Simulation summary

DFT-r2SCAN predicts that a self-trapped hole (STH) in barium copper sulfur fluoride (space group P4/nmm) (remark: no self-trapped carrier was found) has a polaron self-trapping energy of 0.00 eV.